Simulation summary

Within HSE06, on the structure from r2SCAN, of the electrons alone, at long wavelengths, aluminum nitride (P6₁22) is found to have a birefringence Δn calculated with HSE06 of 0.017 and a HSE06 refractive index of 1.880. Experimentally, AlN (P63mc) has a refractive index of 2.2.